{"formula": "rhombohedral YH2Cl", "sg": "R-3m", "xc": "r2SCAN+rVV10", "magnetic moment [μB per formula unit]": 0.00}
{"formula": "Pb3Sn", "sg": "P4/mmm", "xc": "r2SCAN+rVV10", "magnetic moment [μB per formula unit]": 0.00}
{"formula": "hexagonal bismuth monophosphide", "sg": "P6_3mc", "xc": "r2SCAN meta-GGA", "magnetic moment [μB per formula unit]": 0.00}
{"formula": "Ca2FeTaO6", "sg": "Fm-3m", "xc": "r2SCAN+U", "magnetic moment [μB per formula unit]": 0.00}